When BaO2 (001) deposited on BaO (100) is calculated with r2SCAN+rVV10, the work of separation is 0.952 J/m², the shortest distance across is 2.51 Å and the interface dipole is 0.907 eV. We ran r2SCAN+rVV10 on SnS (100) deposited on zinc-blende BN (111)B and found that its work of separation is 0.88 J/m², its shortest distance across is 1.79 Å and its interface dipole is -1.57 eV. When hexagonal CuI (10-10) deposited on BaSnO3 (100) is calculated with r2SCAN+rVV10, the work of separation is 0.585 J/m², the shortest distance across is 1.95 Å and the interface dipole is 0.626 eV. We ran r2SCAN+rVV10 on P-3m1 Sc2C(0001) on P4/mmm BaNb4O6(001) and found that its work of separation is 2.38 J/m², its shortest distance across is 2.15 Å and its contact potential is 1.07 eV. When K2O (110) deposited on SnO2 (110) is calculated with r2SCAN+rVV10, the work of separation is 1.65 J/m², the shortest distance across is 1.94 Å and the interface dipole is -3.42 eV. We ran r2SCAN+rVV10 on ZrPtGe (001) deposited on Au (110), coincidence cell 3 and found that its work of separation is 2.80 J/m², its shortest distance across is 2.48 Å and its contact potential is -0.539 eV. We ran r2SCAN+rVV10 on Immm RbO(011) on P63/mmc WSe2(0001) and found that its work of separation is 0.292 J/m², its shortest distance across is 3.40 Å and its interface dipole is -2.13 eV. We ran r2SCAN+rVV10 on Pm-3m KMgF3(100) on Pa-3 RuS2(100) and found that its work of separation is 0.619 J/m², its shortest distance across is 2.65 Å and its interface dipole is 0.496 eV. We ran r2SCAN+rVV10 on Mo (110) deposited on NiSi (001) and found that its work of separation is 4.17 J/m², its shortest distance across is 2.42 Å and its contact potential is 0.09 eV. We ran r2SCAN+rVV10 on SnS2 (0001) deposited on In6WO12 (0001) and found that its work of separation is 0.37 J/m², its shortest distance across is 3.01 Å and its interface dipole is -0.44 eV. When R-3m PtCoO2(01-12) on I4/mmm MoSi2(101) is calculated with r2SCAN+rVV10, the work of separation is 2.61 J/m², the shortest distance across is 1.72 Å and the contact potential is -0.15 eV. When SrPd2 (100) deposited on InGa3N4 (010) [wurtzite (11-20)] is calculated with r2SCAN+rVV10 (remark: this method failed a lab check: work of separation), the work of separation is 2.07 J/m².